Crystal  Functional  Largest acousto-optic figure of merit for longitudinal sound [10⁻¹⁵ s³/kg]  Largest Brillouin figure n⁷p²/ρv [10⁻⁹ m² s/kg]  Change of the mean refractive index with pressure [10⁻³ per GPa]  Largest stress-optic coefficient [per TPa]
rhombohedral aluminum carbide  r2SCAN+rVV10  3.31  141  -4.29  8.98